DFT results

We ran PET-MAD-S 1.6 (machine-learned potential) on LaPtAuAl2 (P4/nmm) and found that its unit cell volume is 202.3 Å³ and its number of formula units Z is 2.